DFT results

## TiCu2Al (space group Fm-3m)
GGA-PBEsol results
lowest zone-centre optic mode frequency (negative when imaginary): 146.0 cm-1
orientation-averaged linear thermal expansion coefficient αL(300 K): 11.47 ×10⁻⁶ K⁻¹
Grüneisen parameter at 300 K: 1.751
constant-pressure heat capacity at 300 K: 94.56 J/(mol K)
S_298.15: 121.32 J/(mol K)

## LaRh2Si2 (space group I4/mmm)
GGA-PBEsol results
lowest zone-centre optic mode frequency (negative when imaginary): 125.4 cm-1
orientation-averaged linear thermal expansion coefficient αL(300 K): 8.248 ×10⁻⁶ K⁻¹
Grüneisen parameter at 300 K: 1.583
constant-pressure heat capacity at 300 K: 115.65 J/(mol K)
S_298.15: 142.75 J/(mol K)